{"formula": "trigonal ScU3Co6Ge2", "sg": "P3m1, trigonal", "xc": "DFT-r2SCAN", "remark": "doubtful", "cell volume V [Å³]": 172.9, "number of atoms in the cell": 12}
{"formula": "Sr2SnSi2", "sg": "P2/m", "xc": "DFT-PBEsol", "cell volume V [Å³]": 130.1, "number of atoms in the cell": 5}
{"formula": "tetragonal Sr2Bi", "sg": "I4/mmm, tetragonal", "xc": "DFT-PBEsol", "cell volume V (12 atoms) [Å³]": 454.6, "volume per atom [Å³]": 37.89}
{"formula": "cubic CsPbCl3", "sg": "Pm-3m", "xc": "revPBE+D3", "cell volume V [Å³]": 185.7, "number of formula units Z": 1, "volume per atom [Å³]": 37.14}
{"formula": "rhombohedral Ba2BiI", "sg": "R-3m, rhombohedral", "xc": "r²SCAN+rVV10", "cell volume V (hexagonal axes, Z = 3) [Å³]": 553.4}
{"formula": "trigonal CdLaAu2Zn2", "sg": "P-3m1, trigonal", "xc": "DFT-r2SCAN", "cell volume V (6 atoms) [Å³]": 124.3}
{"formula": "monoclinic Li2Ac3Rh7", "sg": "Cm, monoclinic", "xc": "DFT-r2SCAN", "cell volume V [Å³]": 451.4, "number of formula units Z": 2}
{"formula": "monoclinic CrWFe10", "sg": "Cm, monoclinic", "xc": "DFT-PBEsol", "cell volume V (24 atoms) [Å³]": 251.4}
{"formula": "tetragonal TaNbO4", "sg": "I41, tetragonal", "xc": "DFT-r2SCAN", "cell volume V [Å³]": 561.1, "number of formula units Z": 8}
{"formula": "orthorhombic Ba2Au2SnSbGe4", "sg": "Amm2, orthorhombic", "xc": "DFT-r2SCAN", "cell volume V (Z = 2) [Å³]": 500.4, "volume per atom [Å³]": 25.02}
{"formula": "orthorhombic WIrO4", "sg": "Cmmm, orthorhombic", "xc": "DFT (LDA)", "cell volume V [Å³]": 128.7, "number of atoms in the cell": 12}
{"formula": "orthorhombic TiSnBi", "sg": "Fddd, orthorhombic", "xc": "DFT-r2SCAN", "cell volume V (48 atoms) [Å³]": 1114}
{"formula": "WNb2AlC2", "sg": "P3m1", "xc": "PET-OMat-S (machine-learned potential)", "cell volume V [Å³]": 159.8, "number of formula units Z": 2}
{"formula": "D019 Ti3Sn", "sg": "P63/mmc", "xc": "DFT-r2SCAN", "cell volume V (Z = 2) [Å³]": 142.6}
{"formula": "CoNi4Pd5", "sg": "P-6m2", "xc": "PET-OMat-S (machine-learned potential)", "cell volume V (Z = 1) [Å³]": 133.2}
{"formula": "orthorhombic NbAg2", "sg": "Immm, orthorhombic", "xc": "vdW-DF2", "cell volume V (Z = 2) [Å³]": 115.1}